Within SCAN, rock-salt SrTe (space group Fm-3m) is found to have a conventional cell volume (Z = 4) of 301.2 Å³.
Within r2SCAN meta-GGA, monoclinic La3Zn3Al (space group C2/m) is found to have a cell volume (Z = 4) of 712.0 Å³.
Within MACE-MPA-0 (machine-learned potential), trigonal NaCaLaBr6 (space group P3) is found to have a unit cell volume (Z = 1) of 259.1 Å³.
monoclinic BaPbHgO2Br2 (space group Cm) was studied in r2SCAN meta-GGA, where its unit-cell volume (Z = 2) equals 353.7 Å³.
Within r2SCAN meta-GGA, Sc4GeTe4 (space group C2/m) is found to have a volume of the unit cell (18 atoms) of 486.0 Å³ and a volume per atom of 27.00 Å³.
Within r2SCAN meta-GGA, hexagonal ScMn6GaSn5 (space group P-6m2) is found to have a volume of the conventional unit cell (13 atoms) of 236.9 Å³.
orthorhombic Bi2Se3 (space group Pnma) was studied in r²SCAN+D3(BJ), where its unit-cell volume equals 568.4 Å³ and its number of formula units Z equals 4.
trigonal Rb2Al2Sb2O7 (space group P-3m1) was studied in r2SCAN meta-GGA, where its volume of the unit cell (Z = 1) equals 235.2 Å³ and its volume per atom equals 18.09 Å³.